| Formula | Space group | Case | Theory | Remark | Result |
|---|---|---|---|---|---|
| CaMgGeO4 | Pnma | at 300 K | r²SCAN | - | median free path ℓ of the phonons that carry heat 44 nm; median v_g of heat-carrying phonons 3.5 km/s; median relaxation time of heat-carrying phonons 11 ps |
| Sc8PtGa2 | C2/m | - | r²SCAN | - | C46 5.2 GPa |
| ZrHf2Se4Te2 | Cm | - | r2SCAN+D3(BJ) | - | enthalpy of formation -1.37 eV/atom |
| MoMgCa2O6 | P21/c | - | r2SCAN+U with the gap of HSE06, with independent particles | - | thin-film extinction coefficient (k) at λ = 248 nm 1.62; n_film(248 nm) 2.26 |
| VMnAsO6 | P-31c | - | HSE06 | - | max abs(m) in Mn atomic spheres 4.29 Bohr magnetons; max abs(m) in V atomic spheres 0.12 Bohr magnetons |
| GaCuTeS | Cc | -1% biaxial strain in the (001) plane | HSE06 | - | largest Cu–ligand distance in the first coordination shell 2.601 angstrom; (001) out-of-plane strain 1.110 % |
| Co5TiSc4 | P4/mmm | - | r²SCAN | - | reflectivity at 450 nm 52 %; reflectivity at 550 nm 49 %; reflectivity at 633 nm 46 %; reflectivity at 650 nm 45 % |
| Cd2Pb2SSe3 | Cm | - | LDA | doubtful: it includes the strain energy of another functional's geometry | enthalpy of formation -0.57 eV/atom |
| GaAu2Mn | Fm-3m | - | SCAN+rVV10 | - | magnetization M 1.04 μB per atom |
| AlP(110) [F-43m] covered by BP(110) [F-43m] | - | - | r2SCAN+rVV10 | - | interfacial work of separation 1.84 J/m2; shortest nearest-neighbor distance across the interface 1.96 angstrom; interface dipole 0.896 eV |
| TaTl2KO4 | Cm | -1.5% biaxial strain in the (001) plane | r²SCAN | - | E_strained − E_unstrained 1.688 meV per atom; average in-plane normal stress (+ tensile, − compressive) -0.868 GPa |
| AlIrNiGe2 | P4mm | - | r²SCAN | - | volume per atom 14.7 Å^3/atom |